First-principles data

When the 119Sn Mössbauer spectrum of La2Co2Sn in C2/c is calculated with r2SCAN, the δ(Sn) relative to CaSnO3 or SnO2 is 1.72 mm/s, the Mössbauer quadrupole splitting of tin is -0.19 mm/s, the Sn-site V_zz is 2.23 ×10²¹ V/m² and the asymmetry parameter η of the Sn EFG tensor is 0.49. When EuHg3 in P63/mmc is calculated with r2SCAN, the 11 component of the elastic stiffness tensor in Voigt notation is 56.8 GPa, the 12 component of the elastic stiffness tensor in Voigt notation is 34.2 GPa, the 13 component of the elastic stiffness tensor in Voigt notation is 31.1 GPa, the 33 component of the elastic stiffness tensor in Voigt notation is 71.3 GPa and the 44 component of the elastic stiffness tensor in Voigt notation is 12.6 GPa. We ran HSE06 on ErAsTe in Pnma (remark: 4f levels left out) and found that its calculated E_gap is 0.56 eV. We ran r2SCAN+rVV10 shifted to the HSE06 gap on Ag2PbRuCl8 in P-1 and found that its RI at 589 nm (16° from the c axis) is 1.46, its n(589 nm) at 41° from the a axis is 1.97 and its refractive index at 589 nm in a direction 47° from the b axis is 2.07.